Calculated properties

Within DFT (r2SCAN), MoRh6Ti (P4/mmm, tetragonal) is found to have a Re ε_r at 633 nm wavelength of -2.8 and an imaginary relative permittivity (2nk) at 633 nm of 54.
Ag6Ca2In (P-3m1, trigonal) was studied in DFT (r2SCAN), where its Re ε_r at 633 nm wavelength equals -17 and its imaginary relative permittivity (2nk) at 633 nm equals 11.
MgFeRh4Al2 (P4/mmm) was studied in DFT (r2SCAN), where its Re ε_r at 633 nm wavelength equals 4.9 and its imaginary relative permittivity (2nk) at 633 nm equals 24.
Within DFT (r2SCAN), B4Ta3Zr (Pmm2, orthorhombic) is found to have a Re ε_r at 633 nm wavelength of 1.3 and an imaginary relative permittivity (2nk) at 633 nm of 20.